Calculated properties

r²SCAN run on Sr10O(AsO4)6 (P-6), (10-12) surface (remark: perhaps lowered by a distortion) finished: E_surf = 0.8 J m-2
r²SCAN run on KV4O10F (Cm, #8), (1 1 0) face finished: E_surf = 0.2 J m-2
r²SCAN run on Ag8Hg4NiGe3O16 (P1), (001) surface finished: E_surf = 0.6 J m-2
r²SCAN run on KY(SeO3)2 (Pnma), (100) surface, ending in Se over O, 2 O and Y finished: E_surf = 0.4 J m-2
PBEsol run on ordered Sc0.5In0.5N (Pmma, #51), (1 0 0) face, 11.3 Å film finished: E_surf = 2.1 J m-2
r²SCAN run on SrGa2Sb2O7 (R32, #155), (0001) face, top layer a half layer of O, then Sb finished: E_surf = 0.8 J m-2
r²SCAN run on Er4MgMn (F-43m, #216), (3 3 1) face finished: E_surf = 1.1 J m-2
r²SCAN run on MgAg5Al2 (I4/mmm, #139), (1 0 1) face finished: E_surf = 0.9 J m-2
r²SCAN run on Zr5Sn3 (P6_3/mcm, #193), (10-12) face finished: E_surf = 1.6 J m-2
r²SCAN+U+rVV10 run on Cs3Cr2Cl9 (P6_3/mmc, #194), (10-10) face, top layer a half layer of Cs, then Cl finished: E_surf = 0.2 J m-2
r²SCAN run on Ti4SiC2 (Cmcm, #63), (1 3 1) face finished: E_surf = 2.3 J m-2
r²SCAN run on V5B2As (I4/mcm, #140), (1 0 5) face finished: E_surf = 2.9 J m-2